First-principles data

Calculations on Be₄As₂Te in P4₂/nmc, no. 137 with r2SCAN yield a unit cell volume of 237.6 Å³ and a number of formula units Z of 2.